{"formula": "Zn2Si2As3P", "sg": "C2, monoclinic", "xc": "HSE06", "ΔE_f [eV per atom]": -0.30}
{"formula": "AgCu2VSe4", "sg": "P-42m", "case": "at 300 K", "xc": "r2SCAN", "50% quantile of the κ_L-weighted phonon frequency distribution for a 100 nm grain size [cm-1]": 33, "90% quantile of the κ_L-weighted phonon frequency distribution for a 100 nm grain size [cm-1]": 69}
{"formula": "SrZr(BO3)2", "sg": "R-3", "xc": "r2SCAN", "root mean square atomic displacement (O, ∥ c, 298 K) [Å]": 0.112, "rms thermal displacement of O atoms normal to the c axis at 298 K [Å]": 0.090}
{"formula": "NaCu6O8", "sg": "Fm-3m", "xc": "r²SCAN+U", "density [g/cm³]": 4.77, "signed distance to the hull of all other phases (positive above) [meV/atom]": 127, "density of states at the Fermi level [per eV per atom]": 0.19}
{"formula": "Gd2ZnTiO6", "sg": "P21/c", "case": "at 300 K", "xc": "r2SCAN", "a-axis κ_ph within one 100 nm crystallite [W/(m K)]": 2.6, "b-axis lattice thermal conductivity of a single 100 nm grain [W/(m K)]": 2.4, "grain-interior phonon thermal conductivity parallel to c at 100 nm grain size [W/(m K)]": 2.6}
{"formula": "YAgPd6O8", "sg": "Pm-3, cubic", "xc": "r2SCAN", "reflectance trough wavelength [nm]": 500, "reflectivity at the dip [%]": 31}
{"formula": "BaSr3Ir", "sg": "P21", "xc": "r²SCAN+rVV10", "cell volume per atom [Å³ per atom]": 45.5}
{"formula": "PtAsS", "sg": "P2_13, cubic", "xc": "r2SCAN", "density of states at the Fermi level with spin-orbit coupling [per eV per atom]": 0.54}
{"formula": "Nb2MoRu", "sg": "P4/mmm", "xc": "r2SCAN", "second-order elastic constant C11 [GPa]": 428, "second-order elastic constant C12 [GPa]": 151, "second-order elastic constant C13 [GPa]": 138, "second-order elastic constant C33 [GPa]": 438, "second-order elastic constant C44 [GPa]": 79.7, "second-order elastic constant C66 [GPa]": 75.8}
{"formula": "Ta5Rh", "sg": "P4/mmm, tetragonal", "case": "-1% biaxial strain in the (001) plane", "xc": "PBEsol", "remark": "without LO-TO splitting", "highest Γ-point phonon frequency [cm-1]": 190}
{"formula": "Rh2ZnSi", "sg": "Fm-3m", "xc": "r2SCAN", "Rh 4d orbital occupancy per atom": 8.6, "mean energy of the filled rhodium 4d states measured from the Fermi level [eV]": -3.60, "Zn 3d orbital occupancy per atom": 10, "mean energy of the filled zinc 3d states measured from the Fermi level [eV]": -8.16, "Si 3p orbital occupancy per atom": 2.9, "mean energy of the filled silicon 3p states measured from the Fermi level [eV]": -5.48}
{"formula": "Ti2V2O7", "sg": "P1", "xc": "r²SCAN+U", "remark": "without LO-TO splitting", "highest Γ-point phonon frequency [cm-1]": 777}
{"formula": "BaVO3Cl", "sg": "Pnma", "case": "at 600 K", "xc": "r2SCAN", "50% quantile of the κ_L-weighted phonon frequency distribution for a 100 nm grain size [cm-1]": 173, "90% quantile of the κ_L-weighted phonon frequency distribution for a 100 nm grain size [cm-1]": 568}
{"formula": "indium monosulfide", "sg": "Pnnm, orthorhombic", "case": "Ir-on-S substitution (Ir(S)), 1 in 16", "xc": "PET-OMAD-S (machine-learned potential)", "substitution energy E_sub [eV]": 2.52}
{"formula": "SrBi3Fe3TiO12", "sg": "R3, rhombohedral", "xc": "r²SCAN+U shifted to the HSE06 gap", "refractive index perpendicular to the c axis at 589 nm": 2.52, "n_c(589 nm)": 2.42}
{"formula": "MgZrSb", "sg": "I4/mmm, tetragonal", "xc": "MS-B86bl", "remark": "doubtful: it includes the strain energy of another functional's geometry", "ΔE_f [eV per atom]": -0.53}